First-principles data

Formula, Symmetry, Functional, Remark, Result
SnZnTa₄C₂, #187, PET-OMat-S (machine-learned potential), -, conventional cell volume 121.3 Å³; number of formula units Z 1
Mg₂SeS, #115, HSE, -, unit cell volume 97.51 Å³; number of formula units Z 1
Ti₅CN₄, #166, r²SCAN+rVV10, -, "cell volume (hexagonal axes, Z = 3) 286.8 Å³; volume per atom 9.560 Å³"
GaCd₃N, #221, PET-OMat-S (machine-learned potential), -, volume of the unit cell (Z = 1) 101.0 Å³
SnZnAu₂Sr, #119, HSE, -, unit cell volume 235.8 Å³; number of formula units Z 2
ZrAlMoN3, I4mm, GGA-PBEsol, -, cell volume V (Z = 2) 121.3 Å³
SnCs₂ClBr₅, #107, TPSSh, -, unit cell volume (18 atoms) 705.4 Å³; volume per atom 39.19 Å³
copper aluminium disulphide, #160, MACE-MPA-0 (machine-learned potential), -, "cell volume V (hexagonal axes, 12 atoms) 235.0 Å³; volume per atom 19.59 Å³"
CuNi₅Co₄, #8, EAM (force field), -, conventional cell volume 222.4 Å³; number of formula units Z 2; volume per atom 11.12 Å³
alpha-thorium disilicide, -, r²SCAN, -, volume of the conventional unit cell (12 atoms) 246.2 Å³; volume per atom 20.52 Å³
CuNaCl₂, #166, r²SCAN, -, "unit cell volume (hexagonal axes, 12 atoms) 313.6 Å³"
H2ZrTeO6, R-3, PET-MAD-S 1.6 (machine-learned potential), -, "unit cell volume (hexagonal axes, Z = 3) 275.4 Å³"
InZn₂MgCa, #119, DFT-LDA, doubtful: it relaxed to a cell whose proportions differ from the given one's by over 8%, volume of the conventional unit cell (10 atoms) 207.8 Å³
In₄RbBr₅, #123, r²SCAN, -, unit cell volume 320.7 Å³; number of atoms in the cell 10
CsRb₄H₅, #166, PET-MAD-S 1.6 (machine-learned potential), -, volume of the unit cell (hexagonal axes) 830.0 Å³; number of formula units Z 3
L21 SnPt₂Sc, -, PET-OMat-S (machine-learned potential), -, unit cell volume (16 atoms) 289.8 Å³; volume per atom 18.12 Å³